Calculated properties

ScHfN2 (space group P4/mmm) was studied in LDA (remark: doubtful: it includes the strain energy of another functional's geometry), where its heat of formation equals -2.3 eV/atom.
Within r²SCAN, the sodium barium palladium fluoride NaBaPdF6 (space group C2) is found to have a heat of formation of -2.7 eV/atom.
CaAl3 intermetallic (space group P63/mmc) was studied in r²SCAN, where its heat of formation equals -0.3 eV/atom.
Within r²SCAN, the rhodium platinum germanide RhPt5Ge2 (space group I422) is found to have a heat of formation of -0.3 eV/atom.
La3Pd2Ga3 intermetallic (space group P-62m) was studied in r²SCAN, where its heat of formation equals -0.7 eV/atom.
Within HSE, Ba4SbTe2Br (space group I4/mmm) is found to have a heat of formation of -1.9 eV/atom.
the calcium cobalt palladium oxide Ca2CoPdO5 (space group Cmc21) was studied in r2SCAN+U, where its heat of formation equals -2.0 eV/atom.
Co4AlGe (space group Pmc21) was studied in r²SCAN, where its heat of formation equals -0.1 eV/atom.
Within r²SCAN, ScTaAl (space group P4/nmm) is found to have a heat of formation of -0.2 eV/atom.
Sr3Au3Zn2 intermetallic (space group Cmcm) was studied in r²SCAN, where its heat of formation equals -0.7 eV/atom.
Within r²SCAN, bismuth titanate (space group Cc) is found to have a heat of formation of -2.3 eV/atom.
Within r²SCAN, the tungsten technetium carbide WTc3C2 (space group P63/mmc) is found to have a heat of formation of -0.1 eV/atom.
the niobium germanide Nb2Ge (space group I4/mmm) was studied in r²SCAN, where its heat of formation equals -0.4 eV/atom.
CdMn7O12 (space group Im-3) was studied in r2SCAN+U, where its heat of formation equals -1.9 eV/atom.
W2Mn5SiB2 (space group P4/mbm) was studied in r²SCAN, where its heat of formation equals -0.2 eV/atom.
Within vdW-DF2, Zr8In4Cd3Ga intermetallic (space group I4/mmm) (remark: doubtful: it includes the strain energy of another functional's geometry) is found to have a heat of formation of -0.1 eV/atom.